Computed values

Within r²SCAN, CuAg₂SbS₄ [I4̄2m] (absolute temperature 300 K) is found to have a median free path ℓ of the phonons that carry heat of 6.5 nm, a median vg of heat-carrying phonons of 1.6 km/s and a median relaxation time of heat-carrying phonons of 5.1 ps.